Calculated properties

[r2SCAN+rVV10] non-crystalline ZnInGaOx (Zn:In:Ga = 59:33:8) (remark: a learned potential made the glass): volumetric mass density = 6.085 g cm⁻³, modulus of elasticity = 97.997 GPa, average coordination number of the cations = 4.587, bond length averaged over all bonds = 2.041 Å, formation energy per atom (E_form) = -1.663 eV per atom
[r2SCAN+U+rVV10] SnMoO2 (P2/c): ρ_calc = 6.83 g cm⁻³
[r²SCAN] Ni3CdZn2Al12 (P4/mmm): ρ_calc = 4.14 g cm⁻³, energy relative to competing phases = 39 meV/atom, energy of cohesion = 3.63 eV per atom, electronic density of states at the Fermi level N(EF) = 0.27 per eV per atom
[r2SCAN+rVV10] ordered CdSb0.25P0.75 (P21): ρ_calc = 5.98 g cm⁻³, energy relative to competing phases = 43 meV/atom, energy of cohesion = 2.43 eV per atom
[r2SCAN+rVV10] LiPdBi (P63/mmc): ρ_calc = 9.33 g cm⁻³, energy relative to competing phases = 25 meV/atom, energy of cohesion = 3.30 eV per atom, electronic density of states at the Fermi level N(EF) = 0.32 per eV per atom
[r2SCAN+rVV10] Sn2GeO4 (P21/c): ρ_calc = 5.79 g cm⁻³, energy relative to competing phases = 56 meV/atom, energy of cohesion = 4.82 eV per atom
[r²SCAN] Mo5Be2B4 (Cmmm): ρ_calc = 8.01 g cm⁻³, energy relative to competing phases = 30 meV/atom, energy of cohesion = 5.94 eV per atom, electronic density of states at the Fermi level N(EF) = 0.34 per eV per atom
[r²SCAN] RuNbO4 (C2/m), no spin: ρ_calc = 6.43 g cm⁻³, energy of cohesion = 6.04 eV per atom, electronic density of states at the Fermi level N(EF) = 0.514 per eV per atom
[r²SCAN] Cd3Sn (R-3m): ρ_calc = 8.09 g cm⁻³, energy relative to competing phases = 93 meV/atom, energy of cohesion = 1.52 eV per atom, electronic density of states at the Fermi level N(EF) = 0.35 per eV per atom
[r2SCAN+rVV10] amorphous Zr72Hf14Al7Ba7 oxide (remark: a learned potential made the glass): volumetric mass density = 5.856 g cm⁻³, modulus of elasticity = 128.271 GPa, average coordination number of the cations = 6.442, bond length averaged over all bonds = 2.182 Å, formation energy per atom (E_form) = -3.634 eV per atom
[r2SCAN+rVV10] IrZn2Sb (P41212): ρ_calc = 10.22 g cm⁻³, energy relative to competing phases = 113 meV/atom, energy of cohesion = 3.64 eV per atom, electronic density of states at the Fermi level N(EF) = 0.01 per eV per atom
[r²SCAN] cubic triniobium tin: ρ_calc = 8.848 g cm⁻³, average nearest-neighbor distance = 2.730 Å, a-axis lattice constant = 5.304 Å, Nb-site bond length averaged over the 14 nearest neighbours = 3.082 Å; vs expt.: density = 8.95 g/cm³ (Cr3Si type), a = 5.289 Å (beta-W type, polycrystal, X-ray diffraction)
[r2SCAN+rVV10] amorphous Y79Al21 oxynitride with 7% N (remark: a learned potential made the glass): density d = 4.82 g cm⁻³
[r²SCAN] a-Co0.71Ta0.18Si0.11 (remark: a learned potential made the glass): density d = 10.6 g cm⁻³
[r2SCAN+rVV10] non-crystalline SnZnInOx (Sn:Zn:In = 38:36:26) (remark: a learned potential made the glass): density d = 6.49 g cm⁻³
[r2SCAN+rVV10] MgScAlO4 (P21/m): ρ_calc = 3.54 g cm⁻³, energy relative to competing phases = 36 meV/atom, energy of cohesion = 6.47 eV per atom
[r²SCAN] In3B4 (C2/m): ρ_calc = 5.74 g cm⁻³, energy of cohesion = 4.51 eV per atom, electronic density of states at the Fermi level N(EF) = 0.20 per eV per atom
[r²SCAN] Zr2GaSi3 (Pmma): ρ_calc = 5.46 g cm⁻³, energy of cohesion = 5.35 eV per atom, electronic density of states at the Fermi level N(EF) = 0.257 per eV per atom
[r²SCAN] Ti4Mo (R-3m): ρ_calc = 5.726 g cm⁻³, average nearest-neighbor distance = 2.600 Å, a-axis lattice constant = 4.577 Å, c-axis lattice parameter = 13.78 Å, average first-shell bond length around the Ti site = 2.907 Å
[GGA-PBEsol] Ti4Mn4Al (Pmma): ρ_calc = 6.19 g cm⁻³, energy relative to competing phases = 57 meV/atom, electronic density of states at the Fermi level N(EF) = 0.86 per eV per atom
[r2SCAN+rVV10] CuGe2Sb2 (P-3m1): ρ_calc = 6.54 g cm⁻³, energy relative to competing phases = 41 meV/atom, energy of cohesion = 3.53 eV per atom, electronic density of states at the Fermi level N(EF) = 0.23 per eV per atom
[r²SCAN] RuSb (Pnma): ρ_calc = 10.00 g cm⁻³, energy relative to competing phases = 65 meV/atom, energy of cohesion = 4.57 eV per atom, electronic density of states at the Fermi level N(EF) = 0.94 per eV per atom
[r²SCAN] MgZnO2 (R-3m): ρ_calc = 5.32 g cm⁻³, energy relative to competing phases = 50 meV/atom, energy of cohesion = 4.47 eV per atom
[r2SCAN+rVV10] β-germanium diselenide: ρ_calc = 4.34 g cm⁻³, energy relative to competing phases = 9 meV/atom, energy of cohesion = 3.45 eV per atom; vs expt.: density = 4.39 g/cm³ (layered, α-GeS2 type); GeSe2 (phase not stated): cohesive energy = 3.14 eV per atom (heats of formation)
[a learned potential] non-crystalline yttrium silicon aluminum titanium oxynitride (Y0.44Si0.36Al0.14Ti0.06O1.33N0.253): volumetric mass density = 3.956 g cm⁻³, atomic number density = 76.251 atoms/nm³, average coordination number of the cations = 5.239
[r2SCAN+rVV10] non-crystalline Al0.59Ti0.31Si0.1O1.71 (remark: a learned potential made the glass): volumetric mass density = 3.303 g cm⁻³, modulus of elasticity = 132.711 GPa, average coordination number of the cations = 4.812, bond length averaged over all bonds = 1.840 Å, formation energy per atom (E_form) = -3.203 eV per atom
[GGA-PBEsol] SrZr4N5 (R-3m): ρ_calc = 6.84 g cm⁻³, energy relative to competing phases = 6 meV/atom, electronic density of states at the Fermi level N(EF) = 0.29 per eV per atom
[GGA-PBEsol] LuIrF6 (R-3): ρ_calc = 6.395 g cm⁻³, average nearest-neighbor distance = 2.013 Å, a-axis lattice constant = 5.504 Å, c-axis lattice parameter = 14.29 Å, Ir-site bond length averaged over the 6 nearest neighbours = 1.997 Å
[GGA-PBEsol] Sc2V11Ni3 (P4/mmm): ρ_calc = 6.44 g cm⁻³, energy relative to competing phases = 36 meV/atom, electronic density of states at the Fermi level N(EF) = 1.27 per eV per atom
[a learned potential] amorphous Ge40Si14Se24.4Te21.6: volumetric mass density = 4.547 g cm⁻³, atomic number density = 34.306 atoms/nm³, mean number of nearest neighbours per atom = 3.119
[r²SCAN] Mn3FeGe2 (Amm2): ρ_calc = 7.30 g cm⁻³, energy relative to competing phases = 81 meV/atom, energy of cohesion = 3.77 eV per atom, electronic density of states at the Fermi level N(EF) = 0.43 per eV per atom
[r2SCAN+rVV10] amorphous Ti58Hf42 oxide (remark: a learned potential made the glass): volumetric mass density = 6.469 g cm⁻³, modulus of elasticity = 140.218 GPa, average coordination number of the cations = 6.100, bond length averaged over all bonds = 2.024 Å, formation energy per atom (E_form) = -3.486 eV per atom